Computed values

Sr2AuSi (Amm2) by r²SCAN -> hull distance 73 meV atom⁻¹, atomization energy per atom 3.53 eV per atom, DOS at the Fermi level 0.50 per eV per atom, bare electronic specific heat coefficient γ 4.68 mJ/(mol K²), D<sub>calc</sub> 5.68 g/cm³, E<sub>form</sub> (SOC) -0.627 eV per atom
Al1 Ba2 Te4 (#11) by r2SCAN+rVV10 -> hull distance 17 meV atom⁻¹, atomization energy per atom 4.03 eV per atom, DOS at the Fermi level 0.07 per eV per atom, bare electronic specific heat coefficient γ 1.19 mJ/(mol K²), D<sub>calc</sub> 5.29 g/cm³, E<sub>form</sub> (SOC) -1.419 eV per atom
Au1 In1 Pt1 Zr1 (#216) by r²SCAN -> hull distance 75 meV atom⁻¹, atomization energy per atom 5.02 eV per atom, DOS at the Fermi level 0.44 per eV per atom, bare electronic specific heat coefficient γ 4.12 mJ/(mol K²), D<sub>calc</sub> 13.28 g/cm³, E<sub>form</sub> (SOC) -0.717 eV per atom
Ca3Ag6In5 (Immm) by r²SCAN -> hull distance 19 meV atom⁻¹, atomization energy per atom 2.87 eV per atom, DOS at the Fermi level 0.41 per eV per atom, bare electronic specific heat coefficient γ 13.6 mJ/(mol K²), D<sub>calc</sub> 6.91 g/cm³